{"compound": "Ti4GeN3", "space_group": "No. 194", "method": "r2SCAN", "bandwidth of hyperbolic dispersion [eV]": 0.00, "chroma C*": 13, "CIE 1976 lightness (L*)": 87, "red–green coordinate a*": -5, "b* component in CIE L*a*b* color space": 12, "lowest of the three principal plasma energies [eV]": 4.04}
{"compound": "Th2OsBr2", "space_group": "No. 166", "method": "r2SCAN", "bandwidth of hyperbolic dispersion [eV]": 0.04, "chroma C*": 7, "CIE 1976 lightness (L*)": 65, "red–green coordinate a*": -6, "b* component in CIE L*a*b* color space": 3, "lowest of the three principal plasma energies [eV]": 0.17}